Computed values

## In4GaSn in P4/mmm
DFT (r2SCAN) results
real part of the dielectric function at 633 nm: -33
Im(ε) at 633 nm: 16

## rutile hafnia, F dopant on an O site (FO)
DD-RSH-CAM results
remark: further charges may be stable
(+1/-1) transition level above the valence band: 6.20 eV
(+1/-1) transition level below the conduction band: 0.67 eV